Simulation summary

crystal	space group	method	result
Ti2CuBi3	P-4m2	DFT (r2SCAN)	formation energy relative to the convex hull 124 meV atom⁻¹; cohesive energy per atom 3.39 eV per atom; density of states at the Fermi energy 0.67 per eV per atom; band value of the electronic specific heat coefficient 9.48 mJ/(mol K²); crystal density 10.04 g/cm^3; ΔE_f with SOC -0.005 eV per atom
Ti6WRh5	Cmmm	DFT (r2SCAN)	formation energy relative to the convex hull 8 meV atom⁻¹; cohesive energy per atom 5.98 eV per atom; density of states at the Fermi energy 0.92 per eV per atom; band value of the electronic specific heat coefficient 26.0 mJ/(mol K²); crystal density 9.18 g/cm^3; ΔE_f with SOC -0.705 eV per atom
TaPdPt3	C2/c	DFT (r2SCAN)	formation energy relative to the convex hull 51 meV atom⁻¹; cohesive energy per atom 6.40 eV per atom; density of states at the Fermi energy 0.69 per eV per atom; band value of the electronic specific heat coefficient 8.10 mJ/(mol K²); crystal density 18.75 g/cm^3; ΔE_f with SOC -0.573 eV per atom
HfZr5N5	C2/m	DFT (r2SCAN)	formation energy relative to the convex hull 15 meV atom⁻¹; cohesive energy per atom 7.13 eV per atom; density of states at the Fermi energy 0.40 per eV per atom; band value of the electronic specific heat coefficient 10.4 mJ/(mol K²); crystal density 8.13 g/cm^3; ΔE_f with SOC -1.788 eV per atom
NiPd2AuAl4	R-3m	DFT (r2SCAN)	formation energy relative to the convex hull 74 meV atom⁻¹; cohesive energy per atom 4.49 eV per atom; density of states at the Fermi energy 0.27 per eV per atom; band value of the electronic specific heat coefficient 5.04 mJ/(mol K²); crystal density 8.50 g/cm^3; ΔE_f with SOC -0.670 eV per atom
Sc6SbP2S3	C2/m	DFT (r2SCAN)	formation energy relative to the convex hull 52 meV atom⁻¹; cohesive energy per atom 5.33 eV per atom; density of states at the Fermi energy 0.37 per eV per atom; band value of the electronic specific heat coefficient 10.6 mJ/(mol K²); crystal density 3.92 g/cm^3; ΔE_f with SOC -1.803 eV per atom
Ta5Ge3B	P63/mcm	DFT (r2SCAN)	formation energy relative to the convex hull 12 meV atom⁻¹; cohesive energy per atom 6.90 eV per atom; density of states at the Fermi energy 0.43 per eV per atom; band value of the electronic specific heat coefficient 9.09 mJ/(mol K²); crystal density 13.81 g/cm^3; ΔE_f with SOC -0.502 eV per atom
CuMgZn2S4	I-42m	DFT (r2SCAN)	formation energy relative to the convex hull 91 meV atom⁻¹; cohesive energy per atom 3.44 eV per atom; density of states at the Fermi energy 0.64 per eV per atom; band value of the electronic specific heat coefficient 12.00 mJ/(mol K²); crystal density 3.63 g/cm^3
Pt3Sn2	Cmcm	DFT (r2SCAN)	formation energy relative to the convex hull 24 meV atom⁻¹; cohesive energy per atom 5.21 eV per atom; density of states at the Fermi energy 0.35 per eV per atom; band value of the electronic specific heat coefficient 4.15 mJ/(mol K²); crystal density 14.46 g/cm^3; ΔE_f with SOC -0.450 eV per atom
TaNb2W3	P4/mmm	DFT (r2SCAN)	formation energy relative to the convex hull 23 meV atom⁻¹; cohesive energy per atom 7.51 eV per atom; density of states at the Fermi energy 0.66 per eV per atom; band value of the electronic specific heat coefficient 9.30 mJ/(mol K²); crystal density 15.12 g/cm^3; ΔE_f with SOC -0.053 eV per atom
Ti6CoAs2	P-62m	DFT (r2SCAN)	formation energy relative to the convex hull 13 meV atom⁻¹; cohesive energy per atom 5.00 eV per atom; density of states at the Fermi energy 0.58 per eV per atom; band value of the electronic specific heat coefficient 12.24 mJ/(mol K²); crystal density 5.91 g/cm^3
Fe7Co	P4/mmm	DFT (r2SCAN)	formation energy relative to the convex hull 7 meV atom⁻¹; cohesive energy per atom 4.73 eV per atom; density of states at the Fermi energy 0.61 per eV per atom; band value of the electronic specific heat coefficient 11.44 mJ/(mol K²); crystal density 8.06 g/cm^3
YMg30CrO32	P4/mmm	r2SCAN+U	formation energy relative to the convex hull 81 meV atom⁻¹; density of states at the Fermi energy 0.03 per eV per atom; band value of the electronic specific heat coefficient 5.1 mJ/(mol K²); crystal density 3.73 g/cm^3
CaAu5Ga	I-4m2	DFT (r2SCAN)	formation energy relative to the convex hull 14 meV atom⁻¹; cohesive energy per atom 3.58 eV per atom; density of states at the Fermi energy 0.33 per eV per atom; band value of the electronic specific heat coefficient 5.46 mJ/(mol K²); crystal density 13.6 g/cm^3; ΔE_f with SOC -0.441 eV per atom
Y3NiRu	Pmmn	DFT (r2SCAN)	formation energy relative to the convex hull 70 meV atom⁻¹; cohesive energy per atom 4.94 eV per atom; density of states at the Fermi energy 0.78 per eV per atom; band value of the electronic specific heat coefficient 9.15 mJ/(mol K²); crystal density 6.21 g/cm^3
Y2Ir4SnGe3	P-4m2	DFT (r2SCAN)	formation energy relative to the convex hull 80 meV atom⁻¹; cohesive energy per atom 5.93 eV per atom; density of states at the Fermi energy 0.45 per eV per atom; band value of the electronic specific heat coefficient 10.5 mJ/(mol K²); crystal density 11.55 g/cm^3; ΔE_f with SOC -0.751 eV per atom
LaIrPdGe2	P4/nmm	DFT (r2SCAN)	formation energy relative to the convex hull 0.0 meV atom⁻¹; cohesive energy per atom 5.47 eV per atom; density of states at the Fermi energy 0.53 per eV per atom; band value of the electronic specific heat coefficient 6.25 mJ/(mol K²); crystal density 10.08 g/cm^3; ΔE_f with SOC -0.886 eV per atom
Ni2RhZn	Cmmm	DFT (r2SCAN)	formation energy relative to the convex hull 98 meV atom⁻¹; cohesive energy per atom 4.17 eV per atom; density of states at the Fermi energy 0.87 per eV per atom; band value of the electronic specific heat coefficient 8.16 mJ/(mol K²); crystal density 9.93 g/cm^3
Ba2GaGe	P21/m	DFT (r2SCAN)	formation energy relative to the convex hull 32 meV atom⁻¹; cohesive energy per atom 3.31 eV per atom; density of states at the Fermi energy 0.08 per eV per atom; band value of the electronic specific heat coefficient 0.76 mJ/(mol K²); crystal density 5.04 g/cm^3
Cs2Zn3ScF12	R-3m	DFT (r2SCAN)	formation energy relative to the convex hull 0.0 meV atom⁻¹; cohesive energy per atom 4.12 eV per atom; density of states at the Fermi energy 0.20 per eV per atom; band value of the electronic specific heat coefficient 8.5 mJ/(mol K²); crystal density 4.26 g/cm^3
Pd2Pt6Sn	P42/mnm	DFT (r2SCAN)	formation energy relative to the convex hull 0.0 meV atom⁻¹; cohesive energy per atom 5.28 eV per atom; density of states at the Fermi energy 0.92 per eV per atom; band value of the electronic specific heat coefficient 19.53 mJ/(mol K²); crystal density 17.8 g/cm^3; ΔE_f with SOC -0.199 eV per atom
Ti4W2Al3C3	C2/c	DFT (r2SCAN)	formation energy relative to the convex hull 12 meV atom⁻¹; cohesive energy per atom 6.33 eV per atom; density of states at the Fermi energy 0.32 per eV per atom; band value of the electronic specific heat coefficient 9.0 mJ/(mol K²); crystal density 6.98 g/cm^3; ΔE_f with SOC -0.635 eV per atom
Y2AuSn2	C2/m	DFT (r2SCAN)	formation energy relative to the convex hull 98 meV atom⁻¹; cohesive energy per atom 4.46 eV per atom; density of states at the Fermi energy 0.63 per eV per atom; band value of the electronic specific heat coefficient 7.35 mJ/(mol K²); crystal density 8.14 g/cm^3; ΔE_f with SOC -0.833 eV per atom
Sr2CuTe2F2	P-4m2	DFT (r2SCAN)	formation energy relative to the convex hull 55 meV atom⁻¹; cohesive energy per atom 4.34 eV per atom; density of states at the Fermi energy 0.36 per eV per atom; band value of the electronic specific heat coefficient 5.88 mJ/(mol K²); crystal density 5.44 g/cm^3; ΔE_f with SOC -2.375 eV per atom